Simulation summary

Compound	Symmetry	Case	measured	Theory	Result
CdF12Ge2K2	P-4	-	-	HSE06 hybrid DFT	calculated bandgap 7.63 eV
Al2AsSb	P-4m2	-	-	SCAN	mh* (harmonic average over directions) 0.212 m₀
antifluorite lithium sulfide	Fm-3m	pressure: 1.5 GPa	Li2S (Fm-3m) at ambient pressure: density = 1.7 g/cm³; Li2S (fluorite, Fm-3m) at ambient pressure: a = 5.71 Å (X-ray diffraction)	DFT (PBEsol)	a 5.593 Å; calculated density 1.744 g/cm^3; average nearest-neighbor distance ⟨dNN⟩ 2.422 Å; min. S–1NN distance 2.422 Å; maximum first-shell bond length around sulfur 2.422 Å; (V − V0)/V0 -3.280 %
Cu4Fe3K4S8	I222	-	-	r2SCAN meta-GGA	atomic volume 20.3 Å³/atom
Fe9Rh3Si4	P-43m	-	-	DFT (PBE)	total magnetic moment per atom 1.18 μ_B/atom
Ge5Pt4Zn3	P-43m	-	-	r²SCAN with the coupling to phonons	electronic specific heat coefficient γ calculated with r2SCAN 19.71 mJ/(mol K²)
Ti/GaP(110) interface with an interlayer of 3 atomic layers of Si	-	-	-	DFT (PBEsol)	log₁₀(midgap DOS) 13.30 per eV and cm²; interfacial work of separation 3.16 J/m^2
CaTl3	I4/mmm	-	-	r2SCAN meta-GGA	calculated density 9.55 g/cm^3; cohesive energy (E_coh) 2.35 eV/atom; total density of states (TDOS) at EF 0.483 per eV per atom
AsGaInSb	Pmm2	+0.75% biaxial strain parallel to (010)	-	DFT (PBEsol)	atomic volume 28.7 Å³/atom
hausmannite (trimanganese tetraoxide)	-	double counting: following, kelvin: 600	-	PBEsol+DMFT at 600 K	magnetic-ion contribution to the states at the poorer edge of the DMFT gap (0 if there is no gap or a wide band sets it) 63 %; average long-lived magnetic moment of the Mn atoms from DMFT 4.2 Bohr magnetons
Al3SiO5N	P1	-	-	AFQMC on the volume (with the RPA's size correction and r²SCAN's curve)	equilibrium volume V0 from auxiliary-field QMC 8.46 Å³/atom; AFQMC bulk modulus 250 GPa
Cs3Cr2I3Br6	R3m	-	-	DFT (PBE)	ΔHf -1.15 eV/atom
CsLiS4W	I-4	-	-	HSE06 hybrid DFT	calculated minimum direct energy gap 2.95 eV
ClNaO2	C2/c	-	-	r2SCAN meta-GGA	calculated minimum direct energy gap 2.95 eV
ScMoC2	P-6m2	-	-	r2SCAN meta-GGA	atomic volume 11.4 Å³/atom
C3HfTiW	P3m1	-	-	DFT (PBE)	DOS near EF (about ±0.2 eV) 0.259 states/eV per atom